Within HSE06+D3(BJ), AgBrCl (P21/m) (-1% uniaxial strain parallel to [010]) is found to have a density of states within about 0.2 eV of the Fermi level of 0.554 states/eV per atom, an energy relative to the unstrained cell of 0.242 meV/atom and a uniaxial stress, positive in tension of -0.420 GPa.
the Pd2AuCu2(001) surface (C2/m) (film thickness 12.9 Å) was studied in PBEsol (remark: doubtful), where its density of states within about 0.2 eV of the Fermi level equals 0.378 states/eV per atom.
ScCuCoGa (F-43m) was studied in r2SCAN (remark: doubtful: a missing or small moment may come from starting with too little spin, or none), where its density of states within about 0.2 eV of the Fermi level equals 0.726 states/eV per atom, its mean Fermi velocity equals 3.793 10⁵ m/s, its Drude plasma energy (mean over directions) equals 4.673 eV and its resistivity times mean free path, ρλ (mean over directions) equals 9.146 10⁻¹⁶ Ω m².
PuSe (Pm-3m) was studied in MS0, where its density of states within about 0.2 eV of the Fermi level equals 1.095 states/eV per atom, its mean Fermi velocity equals 1.174 10⁵ m/s, its spin polarisation near the Fermi level equals 99.27 % and its largest spin moment on one atom equals 5.693 μB.